| Formula | Space group | Theory | Result |
|---|---|---|---|
| CoMn2HF5 | P2/m | r2SCAN+U | volume of the conventional unit cell (18 atoms) 220.0 Å³ |
| YP2 | Pnma | DFT (PBEsol) | volume of the conventional unit cell 219.4 Å³; number of formula units Z 4; volume per atom 18.28 Å³ |
| tetragonal Tl2MgF4 | I4/mmm, tetragonal | PET-MAD-S 1.6 (machine-learned potential) | volume of the conventional unit cell (Z = 2) 227.2 Å³; volume per atom 16.23 Å³ |
| monoclinic BiVSiO6 | P21/c, monoclinic | r2SCAN+rVV10 | volume of the conventional unit cell 506.5 Å³; number of atoms in the cell 36; volume per atom 14.07 Å³ |
| tetragonal Al4Pb | I4/m, tetragonal | hybrid DFT (HSE06) | volume of the conventional unit cell 198.8 Å³; number of atoms in the cell 10; volume per atom 19.88 Å³ |
| orthorhombic BaTiO3 | - | PET-OMAD-S+D3(BJ) (machine-learned potential) | volume of the conventional unit cell (10 atoms) 124.0 Å³ |
| AgGaTe2 | F-43m | PET-OMAD-S (machine-learned potential) | volume of the conventional unit cell (64 atoms) 1956 Å³ |
| tetragonal RuPt4 | I4/m, tetragonal | DFT (r2SCAN) | volume of the conventional unit cell (Z = 2) 149.2 Å³; volume per atom 14.92 Å³ |
| Ca3Mn2O5 | Immm | hybrid DFT (HSE06) | volume of the conventional unit cell (20 atoms) 249.4 Å³ |
| rhombohedral BiAlO3 | - | WC | volume of the conventional unit cell (hexagonal axes) 332.5 Å³; number of formula units Z 6 |
| orthorhombic Ba3O2(O2) | Imm2, orthorhombic | DFT (r2SCAN) | volume of the conventional unit cell (Z = 2) 281.5 Å³ |
| orthorhombic Cs4TlAs3 | Pmm2, orthorhombic | DFT (PBEsol) | volume of the conventional unit cell (Z = 1) 320.0 Å³ |